Within r2SCAN with HSE06 band edges, the point defect Ca_K in scheelite-type potassium periodate (remark: further charges may be stable) is found to have an unpaired-electron count n_unp at a net charge of +1 of 0.00 and an unpaired-electron count n_unp at a net charge of 0 of 1.
Within DFT-r2SCAN, a random alloy of Al0.25In0.75N (P63mc) is found to have a cell volume per atom of 14.1 Å³ per atom.
Within r2SCAN+U and HSE06, FeRhTeO6 (P42nm) is found to have a maximum thickness-shear electromechanical coupling coefficient k² of 1.4 %, a largest thin-film piezoelectric coefficient e31,f of 0.56 C/m² and a highest figure of merit for piezoelectric energy harvesting of 2.7 GPa.
Within DFT-r2SCAN, SrLa2Cu2O6 (I4/mmm) is found to have an electron effective mass in the ab plane of 0.86 m₀.
La2MgNi3As4 (lanthanum magnesium nickel arsenide) (P-4m2) was studied in DFT-r2SCAN, where its real relative permittivity (n² − k²) at 633 nm equals 6.8 and its ε″(633 nm) equals 16.
Within r2SCAN with hybrid band edges, amorphous Si0.7Sr0.3O1.7 on a 4H-SiC substrate (remark: a learned potential made the glass; this method failed a lab check: barrier for electrons) is found to have a ΔEc (Si0.7Sr0.3O1.7 relative to 4H-SiC) of 2.14 eV.
Ca2SnO4 (Pbam) was studied in DFT-r2SCAN, where its ε_STH − ε_VBM equals 1.58 eV and its self-trapping energy of the hole polaron equals 0.57 eV.
SeTe2Zn3 (Cc) was studied in r2SCAN+rVV10, where its C44 equals 23.3 GPa, its C55 equals 23.1 GPa, its C66 equals 29.9 GPa, its C15 equals 9.2 GPa, its C25 equals -9.1 GPa and its C35 equals 0.0 GPa.
monolayer MoSe2/Tl(10-10) was studied in r2SCAN+rVV10 with HSE06 band edges (remark: this method failed a lab check: a barrier's change between two contacts, against spectra), where its φBn equals 0.398 eV and its φBp equals 1.41 eV.
The (113) face of CoNiB (cobalt nickel boride) (Fmmm) was studied in DFT-r2SCAN (remark: on (113), N next to Co and Ni, H to Co), where its r2SCAN activation energy for dissociation of adsorbed NH3 equals 1.18 eV, its kinetic barrier to dissociative adsorption of NH3 gas with the r2SCAN meta-GGA equals 0.08 eV and its energy of the NH3 dissociation transition state with the r2SCAN functional equals 0.076 eV.
Within r2SCAN+rVV10 with HSE06 band edges, La2BiO2(101)/CaF2(110) (remark: this method failed a lab check: a barrier's change between two metals on one substrate) is found to have a φBn of 1.73 eV and a φBp of 7.77 eV.
the Mn-Fe-Pt-Ni compound MnFe2PtNi2 (C2/m) was studied in PET-OMat-S (machine-learned potential), where its heat of formation equals -0.12 eV atom⁻¹.
Within DFT-r2SCAN, Cu3O16P4Ti (Pm) is found to have a DOS effective mass md* of the conduction band of 2.9 m₀, an effective conduction band density of states (300 K) of 1.2e+20 cm⁻³, a splitting between the lowest CB and the next like-spin CB of 0.08 eV, an effective mass (holes) of 2.8 m₀, a mdh* of 7.0 m₀ and an effective density of states in the valence band at 300 K of 4.7e+20 cm⁻³.
Within DFT-r2SCAN, Zr2MoRh (Fm-3m) is found to have a shear modulus μ of 71.8 GPa, a Young's modulus (Y) of 188 GPa, a negative ratio of transverse to axial strain of 0.31, a density ρ of 8.86 g/cc, a bulk modulus −V(∂P/∂V) of 168 GPa and a universal anisotropy index (5G_V/GR + KV/KR − 6) of 0.69.
KNbSi2O7 (P4bm) was studied in DFT-r2SCAN, where its Vzz(K) equals -0.61 ×10²¹ V/m², its η of the EFG at K equals 0.17, its magnitude of the K quadrupole coupling constant equals 0.884 MHz and its highest K NQR frequency equals 0.444 MHz.
Within DFT-HSE06, TiNbSi4 (titanium niobium silicide) (C2/m) (+3% isotropic strain within the (001) plane) is found to have a theoretical bandgap energy of 0.00 eV.
Ca3Ni2PdPt6 (R-3m) was studied in DFT-r2SCAN, where its C11 equals 255 GPa, its C12 equals 110 GPa, its C13 equals 87.3 GPa, its C33 equals 239 GPa, its C44 equals 51.2 GPa and its C14 equals 13.0 GPa.
The (101) surface of KTaSb2O6 (Pc) was studied in DFT-r2SCAN (remark: may be polar), where its surface energy per unit area equals 0.43 J m-2.
Within DFT-r2SCAN, CuMgPdO4 (copper magnesium palladium oxide) (Imma) is found to have an energy above the hull (EAH) of 41 meV/atom, an energy of cohesion of 4.27 eV atom⁻¹ and a density ρ of 5.55 g/cc.
RaReF6 (R-3m) was studied in DFT-r2SCAN, where its Re magnetic moment equals 1.48 Bohr magnetons and its F magnetic moment equals 0.07 Bohr magnetons.
The (001) surface of AgGaOS (P21/c) (14.6 Å film) was studied in HISS, where its surface ionisation energy equals 7.14 eV.
As2Sb4Se3 (P-3m1) was studied in DFT-HSE06, where its theoretical bandgap energy equals 0.00 eV.
the Sr-Mg-Ni-Sn compound Sr2MgNi3Sn4 (P-4m2) was studied in DFT-r2SCAN, where its free-carrier plasma energy without interband screening equals 4.31 eV, its minimum Drude plasma frequency over polarization directions equals 3.39 eV, its lowest plasmon energy ħω_pl equals 12.90 eV, its Q_LSP (−ε′/ε″) at 633 nm equals 0.37, its solar energy absorption of an opaque layer equals 42 % and its visible light transmission (VLT) through a 10 nm film equals 43 %.
Within r2SCAN+rVV10, the (210) face of K3AuO (potassium auride oxide) (Pm-3m) (half a plane of KAu termination above K2O) is found to have a displacement of surface potassium atoms away from the middle of the slab of -0.24 angstrom and a displacement of surface gold atoms away from the middle of the slab of -0.37 angstrom.